First-principles data

compound; symmetry; functional; sizes of the largest moments within atomic spheres (U) [μB]
triclinic Li2AgUBr8; P-1, triclinic; HSE06; 1.18